Ca$_{3}$Ni$_{2}$As$_{3}$ (Cmcm) was studied in r2SCAN, where its optical dielectric constant (real part, 633 nm) equals 1.7 and its imaginary permittivity ε″ at 633 nm equals 6.7.

Sr$_{2}$Pd$_{4}$PtGe$_{3}$ (P-4m2) was studied in r2SCAN, where its main component V$_{zz}$ of the EFG tensor at Sr equals -0.98 ×10²¹ V/m², its asymmetry parameter of the electric field gradient at Sr equals 0.62, its abs(C$_{Q}$) for Sr equals 7.22 MHz and its Sr NQR frequency ν$_{NQR}$ (highest line) equals 1.17 MHz.

C$_{10}$H$_{28}$Cl$_{2}$N$_{2}$O$_{2}$S$_{2}$ (P-1) was studied in r2SCAN+rVV10, where its convex hull distance ΔE$_{hull}$ equals 99 meV atom⁻¹, its cohesive energy equals 3.96 eV/atom and its density equals 1.40 g/cm³.

Within HSE06, LaAu$_{2}$Cu$_{2}$ (I4/mmm) is found to have a lowest q = 0 optical phonon frequency ν$_{opt}$ (minus sign if imaginary) of 47.48 cm^-1.

Within r2SCAN, Sc$_{3}$PdGa$_{3}$ (Cmcm) is found to have a ΔH$_{f}$ of -0.71 eV/atom.

Within r2SCAN+U, Y$_{3}$CrO$_{6}$ (R-3) is found to have a basal-plane hole effective mass of 5.9 m_0 and a m$_{h}$* along c of 8.4 m_0.

A Li-on-Cd substitution in ordered CdTe$_{0.25}$Se$_{0.75}$ (Pmm2) (site 1b at 0 0.5 0.04) was studied in r2SCAN+rVV10 with HSE06 band edges, where its (0/-1) CTL above the VBM equals 0.05 eV and its (0/-1) CTL below the CBM equals 1.23 eV.

Within PBEsol, LiLu$_{2}$RuO$_{6}$ (C2/m) is found to have an average Lu-site bond length (5 nearest neighbors) of 2.212 angstrom.

Y$_{3}$MgAl$_{2}$ (P4/mmm) was studied in r2SCAN, where its calculated energy gap equals 0.00 eV.

Ti$_{2}$NbWAl$_{2}$ (I4mm) was studied in r2SCAN-L, where its ΔH$_{f}$ equals -0.27 eV/atom.

4H-zinc monosulfide (+2.4% biaxial strain in the (0001) plane) was studied in LDA, where its ΔE vs. the undeformed cell equals 10.64 meV atom⁻¹ and its mean in-plane normal stress in the tension-positive convention equals 3.635 GPa.

Within r2SCAN+rVV10, Ho$_{2}$SiI$_{2}$ (R-3m) is found to have a ΔE(VB1–VB2) of 0.00 eV.